triclinic La10ThCoNiSb11 (P1), double counting: fixed, bands: r2scan, kelvin: 600 / r2SCAN+DMFT at 600 K with a fixed double counting, paramagnetic / largest long-time local moment (z component, paramagnetic DMFT): 0.79 μ_B / largest single-axis instantaneous local moment from dynamical mean-field theory: 1.49 μ_B
orthorhombic TbCrSe3 (Pnma), double counting: following, kelvin: 600 / r2SCAN+DMFT at 600 K, paramagnetic (remark: 4f moments left out) / largest long-time local moment (z component, paramagnetic DMFT): 3.16 μ_B / largest single-axis instantaneous local moment from dynamical mean-field theory: 3.36 μ_B